* Ca5GeSi2 (space group #140): r2SCAN sunlight absorbed by an opaque piece 57 %, daylight through a 10 nm film 22 %, width of hyperbolic range 0.00 eV, mean interband ε2 from 800 to 2500 nm 6.3
* Ba2CaBi2CuF14 (space group C2/c): r2SCAN hole mass (along a) 49 m_e
* hexagonal F3NiTl: r2SCAN+U and HSE06 static permittivity 14.6
* sodium tellurate (space group #60): r2SCAN hole mass (along a) 4.5 m_e, hole mass (along b) 4.9 m_e, hole mass (along c) 21 m_e
* C22H16O (space group #2): r2SCAN+rVV10 field gradient Vzz (O) -17.1 ×10²¹ V/m², field gradient's asymmetry (O) 0.14, quadrupole coupling size (O) 10.6 MHz, highest NQR line (O) 3.15 MHz
* AgCu2SbTe4 (space group #121), -0.75% equibiaxial strain in (110): r2SCAN lowest optical phonon at the zone centre (negative if imaginary) 36.69 cm⁻¹
* Ge13Os4Y3 (space group #223): r2SCAN (remark: metallic, and in good metals electrons carry most of the heat) bulk over shear modulus 1.75, longitudinal sound speed 5.03 km/s, transverse sound speed 2.86 km/s, mean sound speed 3.18 km/s, Debye temperature 359 K, minimum lattice thermal conductivity 0.86 W/(m K)
* In2PaCl6 (space group P21/c): r2SCAN+rVV10 volume 30.3 Å³/atom
* TiIrRhGa (space group I-4m2): PBEsol (remark: without LO-TO splitting) top optical phonon 260 cm-1
* Ge3La2MgNi4 (space group #115): r2SCAN shear modulus 36.9 GPa, Young's modulus 99.5 GPa, Poisson ratio 0.35, density 7.19 g/cm³, hydrostatic bulk modulus 108 GPa, universal anisotropy index 0.73
* CdF4Ni, (010)-oriented film, ~10 Å thick ({110} of the parent tetragonal lattice), outermost F replaced by Br: r2SCAN net moment 0.33 μB/atom
* CsCl-type rhodium aluminide, uniaxial strain ε = +1% along [110]: PBEsol lowest optical phonon at the zone centre (negative if imaginary) 277.1 cm⁻¹